Compound & Space group & Case & Theory & Remark & Result \\
\hline
Ca$_{3}$ScNSb$_{2}$ & #71 & uniaxially strained by +1% along [010] & HSEsol & - & calculated minimum direct energy gap 0.697 eV \\
Sn$_{3}$O$_{4}$ (tritin tetraoxide) & #55 & - & r2SCAN + SOC & The undoped crystal's own electrons and holes change the coefficient by 10 μV/K or more up to 10¹⁸ per cm³ at 900 K, and the second set's often at heavier doping and lower temperature too. Those values hang on the gap, and on giving electrons and holes the same relaxation time. r2SCAN usually makes a gap too narrow. HSE06 gives these bands a gap of 1.77 eV & intrinsic Seebeck coefficient along the b axis at 900 K -183 μV/K; thermoelectric power of the undoped crystal parallel to the c axis at 600 K -480 μV/K; thermoelectric power of the undoped crystal parallel to the c axis at 900 K -389 μV/K \\
ZrTa$_{2}$C & #65 & sulfur in an interstitial position & r²SCAN & with one C atom pushed out of its site & volume occupied by a single inserted S atom 16.6 Å3 \\
Si$_{5}$O(PO$_{4}$)$_{6}$ (silicon oxide phosphate) & #148 & hydrogen in an interstitial position & HSE06 & - & (+/−) thermodynamic transition level above the valence band edge 4.38 eV; (+/−) thermodynamic transition level below the conduction band edge 3.46 eV \\